Simulation summary

formula; symmetry; system; method; result
TlI2Br6; C2/c; -; r²SCAN+rVV10; density of states at the Fermi level 0.32 per eV per atom
LiNb2O5; Cmcm; -; r2SCAN meta-GGA; "energy width ΔE of the hyperbolic window 0.77 eV; absorptive part ε2 of the interband dielectric function averaged from 800 to 2500 nm 9.3"
CaNb2Ru3; P4/mmm; -; r2SCAN meta-GGA; "shortest Nb–Ru distance 2.62 Å; shortest Ca–Ru distance 3.09 Å"
trirutile-type Bi2MgO6(100) on a sillenite-type Bi12GeO20(100) substrate; -; -; r²SCAN+rVV10; smallest cross-interface atomic separation 2.05 Å
K2Ga2As2O7; P-3m1; -; r2SCAN meta-GGA; "magnitude of the Ga quadrupole coupling constant 14.3 MHz; maximum gallium nuclear quadrupole resonance (NQR) frequency 7.14 MHz; EFG Vzz (As) -25.4 ×10²¹ V/m²; EFG asymmetry parameter η at the As site 0.00; magnitude of the As quadrupole coupling constant 191 MHz; maximum arsenic nuclear quadrupole resonance (NQR) frequency 95.3 MHz"
PbTiO3; P21/m; -; HSE06 hybrid DFT; "calculated energy gap including spin-orbit interaction 3.86 eV; calculated minimum direct band gap with spin-orbit coupling 3.86 eV"
CrNb3S6; P6322; neutral sulfur vacancy, μ_S at the S-rich limit; r2SCAN meta-GGA; "unrelaxed defect formation energy 3.79 eV; change in total magnetic moment 0.1 μ_B"
ordered Sn0.5Si0.5PbO4; Immm; using the SnGe2SiO8 cell parameters; HSE06 hybrid DFT; calculated bandgap energy 3.7 eV
MnTiO4; P2/c; -; r²SCAN+U; E_form -2.5 eV atom⁻¹
SnIrSe; P21/c; -; r²SCANh; calculated bandgap energy 1.0 eV
CaSb2F12; P-1; -; r²SCAN+rVV10; "valence-band density-of-states effective mass 34 m0; effective DOS Nv (T = 300 K) 5e+21 per cm³; energy offset between the first and second valence bands 0.00 eV"
PuCoC2; Amm2; biaxially strained by +1.5% in the (001) plane; DFT-LDA; "DOS near EF (about ±0.2 eV) 1.880 states/eV per atom; avg. Fermi velocity vF 0.807 10⁵ m/s; spin polarisation near the Fermi level 85.22 %; largest local magnetic moment (spin contribution) 4.695 μ_B"